Calculated properties

[r2SCAN+rVV10 with HSE06 band edges] TiB₂(101̄1) on top of Ba₂ZnO₃(001) (remark: this method failed a lab check: a barrier's change between two metals on one substrate): electron barrier = 1.37 eV, hole barrier = 3.10 eV
[r2SCAN+rVV10 with HSE06 band edges] Sc₂C(0001) on top of ZnO(0001)A (remark: this method failed a lab check: a barrier's change between two metals on one substrate): electron barrier = 0.81 eV, hole barrier = 1.71 eV
[r2SCAN with HSE06 band edges] NbSn₂/O-terminated diamond(100) (remark: this method failed its lab check): electron barrier = 3.42 eV, hole barrier = 1.88 eV
[r2SCAN+rVV10 with HSE06 band edges] FePt(101) on top of monoclinic ZrO₂(110) (remark: this method failed a lab check: a barrier's change between two metals on one substrate): electron barrier = 1.88 eV, hole barrier = 3.32 eV
[r2SCAN+rVV10 with HSE06 band edges] I4/mcm Mo5Si3(101) on R-3m Sr3P2O8(0001) (remark: this method failed a lab check: a barrier's change between two metals on one substrate): electron barrier = 3.09 eV, hole barrier = 4.45 eV
[r2SCAN+rVV10 with HSE06 band edges] Pd(111) on YPO₄(100) (zircon type): electron barrier = 4.27 eV
[r2SCAN with HSE06 band edges] MgY/AlN(101̄0) (remark: this method failed its lab check): electron barrier = 2.35 eV, hole barrier = 3.26 eV
[r2SCAN+rVV10 with HSE06 band edges] PdCu₃(111) on top of Ca₅P₃O₁₂F(0001) (remark: this method failed a lab check: a barrier's change between two metals on one substrate): electron barrier = 3.77 eV, hole barrier = 3.78 eV
[r2SCAN+rVV10 with HSE06 band edges] VP(101̄0) on top of Hf₂N₂S(0001) (remark: this method failed a lab check: a barrier's change between two metals on one substrate): electron barrier = 0.33 eV, hole barrier = 1.42 eV
[r2SCAN+rVV10 with HSE06 band edges] Ni(001) on KCl(110) (rock salt type): electron barrier = 2.25 eV
[r2SCAN with HSE06 band edges] PdSi/Ge(111): electron barrier = 0.668 eV, hole barrier = -0.0153 eV
[r2SCAN+rVV10 with HSE06 band edges] Fm-3m VH2(111) on P3121 GeO2(10-11) (remark: this method failed a lab check: a barrier's change between two metals on one substrate): electron barrier = 1.52 eV, hole barrier = 3.91 eV
[r2SCAN+rVV10 with HSE06 band edges] HfMo₂(111) on top of SiC₂N₄(111) (remark: this method failed a lab check: a barrier's change between two metals on one substrate): electron barrier = 2.54 eV, hole barrier = 3.03 eV
[r2SCAN+rVV10 with HSE06 band edges] Cu₃Au(111) on ZrO₂(001) (baddeleyite structure): electron barrier = 1.43 eV
[r2SCAN with HSE06 band edges] Pd₂Ge/ZnO(0001̄) (remark: this method failed its lab check): electron barrier = 0.42 eV, hole barrier = 2.08 eV
[r2SCAN+rVV10 with HSE06 band edges] Pnma NiGe(101) on I4/mmm Ca4P2O(101) (remark: this method failed a lab check: a barrier's change between two metals on one substrate): electron barrier = 1.09 eV, hole barrier = 0.941 eV
[r2SCAN+rVV10 with HSE06 band edges] AlB2-type YSi₂(101̄0) on top of cubic CdS(110) (remark: this method failed a lab check: a barrier's change between two metals on one substrate): electron barrier = 0.232 eV, hole barrier = 1.88 eV
[r2SCAN+rVV10 with HSE06 band edges] Ni(111) on Li₃PO₄(110) (lithiophosphate type): electron barrier = 4.94 eV
[r2SCAN+rVV10 with HSE06 band edges] NbP(103) on top of CdF₂(111) (remark: this method failed a lab check: a barrier's change between two metals on one substrate): electron barrier = 0.393 eV, hole barrier = 4.83 eV
[r2SCAN+rVV10 with HSE06 band edges] Pt₂Si(112) on top of RbIO₃(112̄0) (remark: this method failed a lab check: a barrier's change between two metals on one substrate): electron barrier = 0.90 eV, hole barrier = 2.69 eV
[r2SCAN with HSE06 band edges] NbRh/AlGaN₂(0001̄) (remark: this method failed its lab check): electron barrier = 1.49 eV, hole barrier = 2.70 eV
[r2SCAN with HSE06 band edges] ErAs/AlN(101̄0) (remark: this method failed its lab check; 4f levels left out): electron barrier = 2.65 eV, hole barrier = 2.96 eV
[r2SCAN with HSE06 band edges] TiNi₂Ga/N-terminated diamond(110) (remark: this method failed its lab check): electron barrier = 2.49 eV, hole barrier = 2.81 eV
[r2SCAN+rVV10 with HSE06 band edges] ScAl₃(111) on top of Ba₂HfS₄(001) (remark: this method failed a lab check: a barrier's change between two metals on one substrate): electron barrier = -0.57 eV, hole barrier = 2.19 eV